Calculated properties

When layered perovskite dipotassium nickel tetrafluoride is calculated with r²SCAN+U, the theoretical energy band gap is 5.23 eV. When Pd5Ga2Sn intermetallic (No. 140) is calculated with DFT (r2SCAN), the theoretical energy band gap is 0.00 eV. When barium calcium gallium oxide (BaCaGa4O8) (No. 162) is calculated with r²SCAN shifted to the HSE06 gap, the photon energy at which the direct absorption coefficient reaches 1 μm⁻¹ is 4.65 eV, the theoretical onset energy in excess of the band gap E_g is 0.08 eV, the photon energy at which the direct absorption coefficient reaches 10 μm⁻¹ is 5.61 eV, the direct absorption coefficient at 589 nm is 0.00 per μm and the maximum theoretical PV efficiency for a 0.5-micrometer-thick absorber (direct absorption only) is 0.0 %. We ran hybrid DFT (HSE06) on LiH2Cl (Amm2) and found that its theoretical min. direct gap is 7.86 eV and its bandgap calculated with spin–orbit coupling (SOC) is 7.79 eV. We ran r²SCAN+rVV10 shifted to the HSE06 gap on C17H11NdO11 (No. 2) and found that its long-wavelength limit of the optical refractive index n_∞ is 1.80, its optical dielectric constant is 3.23, its 589 nm refractive index is 1.85, its static electronic birefringence is 0.355, its birefringence at 589 nm is 0.399 and its Abbe coefficient is 21. When InAs/AlAs0.1875Sb0.8125 on InP(001) is calculated with HSE06+SOC, the electron barrier from InAs into AlAs0.1875Sb0.8125 is 1.04 eV, the hole barrier from InAs into AlAs0.1875Sb0.8125 is -0.160 eV, the theoretical band gap E_g of InAs is 0.319 eV and the theoretical band gap E_g of AlAs0.1875Sb0.8125 is 1.20 eV. When tetragonal titanium aluminide (110) on cubic strontium oxide (100) is calculated with r²SCAN+rVV10 with HSE06 band edges (remark: this method failed a lab check: a barrier's change between two metals on one substrate), the n-type Schottky barrier is 0.724 eV and the p-type Schottky barrier is 4.05 eV. When 2H-plumbous iodide is calculated with r²SCAN+rVV10, the hull distance is 0.0 meV per atom, the atomisation energy per atom is 2.74 eV per atom, the density ρ is 6.03 g/cm3 and the E_form (SOC) is -0.645 eV per atom. Experiment gives it a cohesive energy of 139.7 kcal/mol, a density of 6.2 g/cm³ (300 K) and a formation enthalpy of -0.615 eV/atom (trigonal).